Computed values

Formula, Space group, Functional, Shear modulus [GPa], Young's modulus [GPa]
YBiS3, #11, r2SCAN+rVV10, 19, 49